Calculated properties

Q: What does r2SCAN+rVV10 give for rhombohedral Ba8As4Br3Cl (R-3m)?
A: The hole effective mass in the ab plane is 3.2 m_0 and the mh* (∥ c) is 11 m_0.

Q: What does r2SCAN give for monoclinic Rb4U3O8(AsO4)2 (P21/m)?
A: The effective mass of holes in the a direction is 4.0 m_0.

Task: estimate the r2SCAN result for trigonal Zn3P2S8 (P-3m1).
Answer: hole effective mass in the ab plane 1.1 m_0 and mh* (∥ c) 1.0 m_0

Task: estimate the r2SCAN+rVV10 result for orthorhombic BaSrZnSe3 (Pnma).
Answer: mh* (∥ c) 1.2 m_0, effective mass of holes in the a direction 1.2 m_0 and hole effective mass along the b axis 1.6 m_0

Task: estimate the r2SCAN+rVV10 result for orthorhombic Cs2NaAlBi2 (Ibam).
Answer: effective mass of holes in the a direction 0.72 m_0, mh* (∥ c) 1.3 m_0 and hole effective mass along the b axis 5.1 m_0

Q: What does r2SCAN+rVV10 give for NaTlSe (Pnma)?
A: The hole effective mass along the b axis is 0.38 m_0, the mh* (∥ c) is 0.88 m_0 and the effective mass of holes in the a direction is 0.94 m_0.

Task: estimate the r2SCAN+rVV10 result for Ag2ZrTe3 (C2/m).
Answer: valence-band hole effective mass at an angle of 8° to c 0.26 m_0, hole effective mass along the b axis 0.37 m_0 and effective hole mass along a direction tilted 8° from the normal to the b–c plane 0.75 m_0

Task: estimate the r2SCAN+U+rVV10 result for CsTlMnBr4 (P21/m).
Answer: hole effective mass along the b axis 0.55 m_0 and effective mass of holes in the a direction 8.9 m_0

Task: estimate the r2SCAN+U+rVV10 result for Sn2VF6 (C2/m).
Answer: hole effective mass along the b axis 5.2 m_0, valence-band hole effective mass at an angle of 13° to c 11 m_0 and effective hole mass along a direction tilted 13° from the normal to the b–c plane 27 m_0

Task: estimate the r2SCAN+rVV10 result for LiTl2PaTe4 (P2/m).
Answer: valence-band hole effective mass at an angle of 2° to the reciprocal axis c* 0.38 m_0, hole effective mass along the b axis 1.4 m_0 and mh* (2° from a) 1.5 m_0

Q: What does r2SCAN+rVV10 give for orthorhombic RbCdAuSe2 (Cmme)?
A: The hole effective mass along the b axis is 0.44 m_0, the mh* (∥ c) is 0.72 m_0 and the effective mass of holes in the a direction is 2.8 m_0.

Q: What does r2SCAN give for monoclinic Li2Al(CO3)(PO4) (P21/m)?
A: The hole effective mass along the b axis is 2.0 m_0 and the mh* (4° from a) is 23 m_0.

Task: estimate the r2SCAN result for Ca3Co(CN)3 (P63/m).
Answer: hole effective mass in the ab plane 4.0 m_0 and mh* (∥ c) 4.1 m_0

Task: estimate the r2SCAN+U+rVV10 result for orthorhombic C3H8CoN2O6 (P212121).
Answer: hole effective mass along the b axis 16 m_0, effective mass of holes in the a direction 17 m_0 and mh* (∥ c) 42 m_0

Task: estimate the r2SCAN result for orthorhombic CaMg2WN4 (Pmn21).
Answer: effective mass of holes in the a direction 2.9 m_0, hole effective mass along the b axis 3.0 m_0 and mh* (∥ c) 5.2 m_0

Q: What does r2SCAN give for orthorhombic PdCrO4 (Cmcm)?
A: The hole effective mass along the b axis is 1.3 m_0, the effective mass of holes in the a direction is 2.3 m_0 and the mh* (∥ c) is 8.1 m_0.